According to r²SCAN, La2RhPd3Si4 (space group P-4m2) has a formation energy from the elements of -0.96 eV/atom.
According to r2SCAN+rVV10 and r2SCAN, Sr4OBr6 (space group P63mc) has a frequency of the strongest IR mode of 363 cm⁻¹, an intensity of the strongest IR band of 884 km/mol, a total infrared intensity of 2297 km/mol and a highest longitudinal-optic (LO) polar mode frequency of 396 cm⁻¹.
According to r²SCAN, BaPd5As2 (space group Immm) has an elastic constant C44 of 0.4 GPa, an elastic constant C55 of 21.6 GPa and an elastic constant C66 of 26.9 GPa.
At the r²SCAN level, SmPS4 (space group I41/acd) (at 600 K) shows a third- to second-order force ratio F3/F2 in percent at classical thermal displacements of 23, a 4ph percentage of the scattering rate of heat-carrying modes of 12 and a coherences' conductivity κC as a percentage of total lattice thermal conductivity of 26.